HSE predicts that RuAlO3 (space group R-3) (remark: another spin order may be lower) has a total spin moment per formula unit of 1.0 μB.
HSE predicts that UPdSb2 (space group P4/nmm) (remark: not the ground state) has a magnetic moment per formula unit of 2.14 μB.
r²SCAN predicts that Fe6Ga2Al (space group P-3m1) has a magnetic moment per formula unit of 14.96 μB.
r²SCAN gives Cu3ZrO5 (space group P21) a magnetic moment of 0.00 μB per formula unit.
r²SCAN predicts that Co4PtPd2Ni3 (space group P4mm) (remark: another spin order may be lower) has a magnetic moment of 10.92 μB/formula unit.
r²SCAN predicts that ZrFe4Cu (space group F-43m) has a magnetic moment of 8.92 μB per formula unit.
r²SCAN gives UNbC2 (space group R-3m) a magnetic moment per formula unit of 0.00 μB.
PBE+U gives Ba4CuCrO6 (space group Cmcm) a magnetic moment of 0.00 μB/formula unit.
r²SCAN gives Cu5NiAl6Se12 (space group Pmm2) (remark: the magnetic order is undecided) a net moment of 1.00 μB per formula unit.
r2SCAN+U gives Cu2NiTiO4 (space group Pbcm) a magnetic moment per formula unit of 0.00 μB.
GGA-PBE predicts that Sn2TeS (space group Pmc21) has a total magnetic moment per formula unit of 0.00 μB.
WC predicts that Fe2CoNi (space group R3m) (remark: another spin order may be lower) has a net moment of 7.33 μB per formula unit.
r²SCAN gives La5CuS4 (space group Cm) a total magnetic moment of 0.00 μB/formula unit.
GGA-PBE gives MnFeCo2Pt2Ni2 (space group P4/mmm) (remark: another spin order may be lower) a net magnetic moment of 11.03 μB per formula unit.
r²SCAN gives MnP-type NiSi (space group Pnma) a net magnetic moment of 0.00 μB per formula unit.
GGA-PBE gives TiPtTe4 (space group P2/m) a total spin moment per formula unit of 0.00 μB.